Calculated properties

We ran DFT-r2SCAN on Cr5Ni (Cmmm) (remark: doubtful; another spin order may be lower) and found that its M_tot per f.u. is 3.89 μB. We ran PBE+U on Ca3V2O5F2 (No. 139) and found that its M_tot per f.u. is 0.00 μB. When La13Ag2 (P-1) is calculated with DFT-r2SCAN, the M_tot per f.u. is 0.00 μB. We ran LDA+U on B2 NdCd (remark: doubtful: the run may have ended in a false, metastable or unconverged electronic or spin state) and found that its M_tot per f.u. is 4.18 μB. We ran r²SCAN+rVV10 on Cs3BiBr6 (No. 225) and found that its M_tot per f.u. is 0.00 μB. When MnFePtPd (No. 99) is calculated with DFT (LDA) (remark: not the ground state), the M_tot per f.u. is 7.15 μB. We ran r²SCAN+U on RbAgPuBr6 (No. 163) and found that its M_tot per f.u. is 4.00 μB. When YTi2Ga2 (No. 139) is calculated with SCAN+rVV10 (remark: other calculations of this phase find no net moment), the M_tot per f.u. is 2.20 μB. We ran DFT-r2SCAN on Na2ThNpN4 (No. 10) and found that its M_tot per f.u. is 0.00 μB. When Ca2SbI (R-3m) is calculated with r²SCAN+rVV10, the M_tot per f.u. is 0.00 μB. When Ti2CrN3 (No. 12) is calculated with vdW-DF-cx (remark: other calculations of this phase find no net moment), the M_tot per f.u. is 1.24 μB. When Ni2PtSb (I4/mmm) is calculated with DFT-r2SCAN (remark: the magnetic order is undecided), the M_tot per f.u. is 0.00 μB. When RbTaF6 (No. 225) is calculated with r²SCAN0, the M_tot per f.u. is 0.00 μB. When Ni2Cu3Ag3Al2 (No. 6) is calculated with DFT-r2SCAN (remark: another spin order may be lower), the M_tot per f.u. is 0.93 μB. When L12 Fe3Ge is calculated with DFT-r2SCAN, the M_tot per f.u. is 7.85 μB. We ran r²SCAN+rVV10 on GaNb4S9 (No. 156) (remark: the magnetic order is undecided) and found that its M_tot per f.u. is 0.66 μB. We ran DFT-r2SCAN on Ba4Ni6WO16 (No. 119) (remark: another spin order may be lower) and found that its M_tot per f.u. is 5.99 μB. When LiVP2O7 (No. 4) is calculated with r²SCAN+rVV10, the M_tot per f.u. is 2.00 μB. We ran DFT (LDA) on MnCo2Sn3 (No. 65) (remark: other calculations of this phase find no net moment) and found that its M_tot per f.u. is 3.33 μB. We ran DFT-r2SCAN on Ta7O16(BO3) (No. 6) and found that its M_tot per f.u. is 0.00 μB. We ran DFT-PBE on TiVO4 (No. 119) and found that its M_tot per f.u. is 0.99 μB. When Rb2PbF6 (Fm-3m) is calculated with r²SCAN+rVV10, the M_tot per f.u. is 0.00 μB. When CaPtSn (No. 62) is calculated with DFT-r2SCAN, the M_tot per f.u. is 0.00 μB. We ran r²SCAN+rVV10 on AlPTe4 (No. 112) and found that its M_tot per f.u. is 0.00 μB. We ran DFT-r2SCAN on LaPt2B (No. 180) and found that its M_tot per f.u. is 0.00 μB. We ran DFT-r2SCAN on Ba3SrBi2O9 (No. 164) and found that its M_tot per f.u. is 0.00 μB. When Sc2Ti2O7 (No. 227) is calculated with DFT-r2SCAN, the M_tot per f.u. is 0.00 μB. We ran DFT-r2SCAN on NaNbO2(OH)2 (No. 30) and found that its M_tot per f.u. is 0.00 μB. When Cu2V2O7 (No. 5) is calculated with r²SCAN+U+rVV10 (remark: the magnetic order is undecided), the M_tot per f.u. is 0.00 μB. When Cu5FeCl12 (No. 2) is calculated with r²SCAN+U+rVV10, the M_tot per f.u. is 0.00 μB. When CoAuIn (No. 156) is calculated with DFT-r2SCAN (remark: another spin order may be lower), the M_tot per f.u. is 1.37 μB. We ran optB88-vdW on V5Ge3 (No. 140) and found that its M_tot per f.u. is 0.00 μB.